First-principles data

Calculations on La2Cu2Cl (space group P-6m2) with DFT (PBEsol) yield a ratio of the highest to the lowest resistivity by direction of 2.48, a phonon-limited resistivity at 300 K along the best direction of 96.40 μΩ cm, a resistivity at 300 K of a square wire 8 nm wide of 109.7 μΩ cm, a Drude lifetime of the electrons at 300 K of 4.8 fs, a plasma energy in PBEsol of 2.92 eV and a phonon-limited resistivity at 77 K by Ziman's formula of 26.59 μΩ cm.

Calculations on SrNi2P2 (space group I4/mmm) with DFT (PBEsol) yield a ratio of the highest to the lowest resistivity by direction of 1.77, a phonon-limited resistivity at 300 K along the best direction of 28.03 μΩ cm and a resistivity at 300 K of a square wire 8 nm wide of 37.0 μΩ cm.